First-principles data

In the lab, CuAlTe2 (I-42d) shows a band gap of 2.06 eV. At the GW (G0W0 from r2SCAN) level, CuAlTe2 (Ama2) shows a calculated bandgap energy of 0.61 eV.
According to DFT-HSE06, Na2Hf8(CN2)5N8 (R-3m) has a calculated bandgap energy of 3.57 eV.
At the DFT-HSE06 level, Ca$_4$HfN$_4$ (P-1) shows a calculated bandgap energy of 2.15 eV.
According to DFT-HSE06, C$_{12}$H$_9$GdN$_2$O$_8$ (Cc) has a calculated bandgap energy of 3.14 eV.
At the DFT-r2SCAN level, Fe3Ni4Pt (Pmma) shows a calculated bandgap energy of 0.00 eV.
According to WC, TaMn4Pt (F-43m) has a calculated bandgap energy of 0.00 eV.
At the DFT-r2SCAN level, TiAlSi (Cmcm) shows a calculated bandgap energy of 0.00 eV.
At the DFT-r2SCAN level, NaTa3N5 (Cmcm) shows a calculated bandgap energy of 0.00 eV.